At the r2SCAN+rVV10 level, Sn15.5Zn7.9W6.9In4.1O65.6 glass (remark: a learned potential made the glass) shows a density of 6.518 g/cm³, a Young's modulus of 90.381 GPa, a mean coordination of the cations of 5.357, a mean bond length of 2.017 Å and a formation energy of -1.847 eV/atom.
According to r2SCAN+U, InCr(BO3)2 [R-3] has a density of 4.94 g/cm³ and an energy above competing phases of -1 meV/atom.
At the r²SCAN level, Ni3Al15Ge4 [Im-3m] shows a density of 3.94 g/cm³, an energy above competing phases of 15 meV/atom, a cohesive energy of 4.00 eV/atom and a states at Fermi level of 0.22 per eV per atom.
According to r²SCAN, CoSnSi [F-43m] has a density of 7.160 g/cm³, a mean distance to the nearest neighbour of 2.493 Å, a mean distance from Si to its 4 nearest neighbours of 2.493 Å and a mean distance from Sn to its 4 nearest neighbours of 2.493 Å.